Simulation summary

Task: estimate the DFT-HSE06 result for cubic RuSSe (P2₁3).
Answer: calculated band gap E_g 1.43 eV

Task: estimate the the study of a defect (r2SCAN, against HSE06's band edges) result for interstitial H in Mg2BiI (I-42d).
Answer: defect formation energy (DFE) with E_F at the center of the band gap, under defect-favoring growth conditions 1.17 eV and formation energy of H_i⁺ at the VBM relative to H₂ gas 0.42 eV

Task: estimate the PET-MAD-S 1.6+D3(BJ) (machine-learned potential) result for monoclinic Al₄F₃N₃ (C2) (remark: without LO-TO splitting).
Answer: highest optical phonon frequency at Γ 861 cm^-1

Task: estimate the r2SCAN+rVV10 result for tetragonal CsMn₂NS (I4mm).
Answer: heat of formation -0.84 eV atom⁻¹

Q: What does DFT-r2SCAN give for cubic La₃O₆Sc (Ia3̄)?
A: The crystal density is 5.58 g/cm³, the E_compound − E_competing phases is 118 meV per atom and the cohesive energy is 6.92 eV atom⁻¹.

Task: estimate the DFT-r2SCAN result for LuMgAl (P-62m).
Answer: volume 22.4 Å³/atom

Task: estimate the DFT-PBE result for tetragonal RuTa₂W₅ (P4/mmm).
Answer: heat of formation -0.13 eV atom⁻¹

Task: estimate the HSE06 with spin-orbit coupling result for AgSb2Se3Cl (P21/m).
Answer: minimum direct gap minus fundamental gap from HSE06 with spin-orbit coupling 0.39 eV and HSE06 band gap reduction due to spin-orbit coupling 0.05 eV